Calculations on Mn2OICl (I4mm) with r2SCAN meta-GGA yield a cell volume of 227.8 Å³ and a number of formula units Z of 2.
Calculations on HfMnCo4 (F-43m) with r2SCAN meta-GGA yield a cell volume (Z = 4) of 307.9 Å³.